Calculated properties

Formula; Symmetry; Functional; Result
ScIrSi; Pnma, orthorhombic; r2SCAN meta-GGA; "absorptive part of the interband relative permittivity at 0.5 eV 10; absorptive part of the interband relative permittivity at 0.75 eV 20; absorptive part of the interband relative permittivity at 1 eV 21; absorptive part of the interband relative permittivity at 1.25 eV 18; absorptive part of the interband relative permittivity at 1.5 eV 18; absorptive part of the interband relative permittivity at 2 eV 16"
Ti2CuGa2; P4/mbm, tetragonal; r2SCAN meta-GGA; "Cu–Ga nearest-neighbor distance 2.40 Å; Ti–Ga nearest-neighbor distance 2.62 Å"
BaAg2Al5; Immm, orthorhombic; r2SCAN meta-GGA; mean imaginary dielectric constant ε₂ due to interband transitions at wavelengths of 800 to 2500 nm 26
Sr2Ag3RuO6; C2/m; r2SCAN meta-GGA; "principal component of the electric field gradient at the strontium site 8.27 ×10²¹ V/m²; (Vxx − Vyy)/Vzz at the Sr site 0.07; magnitude of CQ(Sr) 61.0 MHz; highest ν_NQR(Sr) 10.2 MHz; principal component of the electric field gradient at the ruthenium site 3.68 ×10²¹ V/m²; (Vxx − Vyy)/Vzz at the Ru site 0.00"